[r²SCAN] FeCoIr2Be2Si2 (space group P-4m2): energy above hull (E_hull) = 9 meV atom⁻¹, E_coh = 5.63 eV per atom, total density of states (TDOS) at E_F = 0.17 per eV per atom, Sommerfeld parameter γ from the bare DOS at E_F = 3.28 mJ/(mol K²), density = 11.12 g/cc, formation energy with SOC = -0.553 eV per atom
[r²SCAN] La2YRu (space group Pnma): energy above hull (E_hull) = 50 meV atom⁻¹, E_coh = 4.80 eV per atom, total density of states (TDOS) at E_F = 0.98 per eV per atom, Sommerfeld parameter γ from the bare DOS at E_F = 9.28 mJ/(mol K²), density = 6.58 g/cc
[r²SCAN] SrCa2F6 (space group I4/mmm, no. 139): Cv (T = 50 K) = 27.0 J/(mol K), Cv (T = 100 K) = 96.3 J/(mol K), Cv (T = 200 K) = 172.8 J/(mol K), Cv (T = 298 K) = 198.9 J/(mol K), Cv (T = 600 K) = 217.8 J/(mol K), Cv (T = 1000 K) = 222.3 J/(mol K)
[r²SCAN+rVV10] La2S3 (space group Pnma): Cv (T = 50 K) = 33.0 J/(mol K), Cv (T = 100 K) = 76.0 J/(mol K), Cv (T = 200 K) = 108.0 J/(mol K), Cv (T = 298 K) = 116.5 J/(mol K), Cv (T = 600 K) = 122.5 J/(mol K), Cv (T = 1000 K) = 124.0 J/(mol K); vs measured: La2S3 (phase not stated): heat capacity 28.5 cal/(mol K) (293 K, approximate value)
[r²SCAN+rVV10] amorphous In0.2Ge0.49Se0.31 (remark: a learned potential made the glass): phonon entropy S_ph (T = 300 K) = 4.83 k_B per atom, zero-point energy = 26.2 meV atom⁻¹
[r²SCAN+U, harmonic] ErCuO2 (space group P6_3/mmc, no. 194): ω_upper/ω_lower of the lowest-lying phonon gap (r2SCAN+U, 1 if none) = 1.12, zero-point energy (r2SCAN+U) = 55.1 meV atom⁻¹, r2SCAN+U vibrational entropy S_vib at 298 K = 103.2 J/(mol K)
[r²SCAN] rhombohedral Y2Fe17 (space group R-3m, no. 166): energy above hull (E_hull) = 12 meV atom⁻¹, E_coh = 4.61 eV per atom, total density of states (TDOS) at E_F = 0.49 per eV per atom, Sommerfeld parameter γ from the bare DOS at E_F = 21.8 mJ/(mol K²), density = 7.16 g/cc; vs measured: Y2Fe17 (Th2Ni17 type, P63/mmc): density 7.267 g/cm³ (X-ray density)
[r²SCAN] Pt2PdSi (space group Cmcm): energy above hull (E_hull) = 29 meV atom⁻¹, E_coh = 5.61 eV per atom, total density of states (TDOS) at E_F = 0.41 per eV per atom, Sommerfeld parameter γ from the bare DOS at E_F = 3.88 mJ/(mol K²), density = 14.74 g/cc, formation energy with SOC = -0.551 eV per atom
[r²SCAN] Gd2TiO5 (space group Pnma): vib. entropy (50 K) = 16.0 J/(mol K), vib. entropy (100 K) = 48.8 J/(mol K), vib. entropy (200 K) = 116.8 J/(mol K), vib. entropy (298 K) = 174.4 J/(mol K), vib. entropy (600 K) = 296.8 J/(mol K), vib. entropy (1000 K) = 394.4 J/(mol K)
[PBEsol+DMFT] BaVNiSb2 (space group I-4m2, no. 119): Sommerfeld coefficient γ = 64.55 mJ/(mol K²)
[r²SCAN] Zr2RhIr (space group Cmcm, no. 63): energy above hull (E_hull) = 0.0 meV atom⁻¹, E_coh = 6.93 eV per atom, total density of states (TDOS) at E_F = 0.37 per eV per atom, Sommerfeld parameter γ from the bare DOS at E_F = 3.52 mJ/(mol K²), density = 10.86 g/cc, formation energy with SOC = -0.939 eV per atom
[r²SCAN] Ni6Cu5As (space group Immm): energy above hull (E_hull) = 43 meV atom⁻¹, E_coh = 4.21 eV per atom, total density of states (TDOS) at E_F = 0.44 per eV per atom, Sommerfeld parameter γ from the bare DOS at E_F = 12.5 mJ/(mol K²), density = 9.29 g/cc